Calculated properties

Crystal & Symmetry & System & Theory & Result \\
\hline
CrAs3 & Im-3 & - & r²SCAN & PDOS(E$_F$) of chromium 3d orbitals per eV per atom of Cr 0.11; PDOS(E$_F$) of arsenic 4s orbitals per eV per atom of As 0.017; PDOS(E$_F$) of arsenic 4p orbitals per eV per atom of As 0.10 \\
CsCl-type RuTi & - & uniaxially strained by -4.5% along [111] & SevenNet-l3i5 (machine-learned potential) & lowest ω$_{opt}$(Γ) (< 0 if imaginary) 131.1 1/cm \\